Calculated properties

Calculations on Y2ZrIn2 (space group Immm) with GGA-PBEsol yield a ΔHf of -0.33 eV atom⁻¹. Calculations on Rb5RuO4 (space group P4/nmm) with r2SCAN+rVV10 yield a ΔHf of -1.23 eV atom⁻¹.